Simulation summary

Compound  Symmetry  Case  Method  Cleavage energy E<sub>cl</sub> [J/m²]
rhombohedral CrBr<sub>3</sub> (chromium tribromide)  R-3  two-dimensional (2D) nanosheet, 1L  DFT-LDA  0.15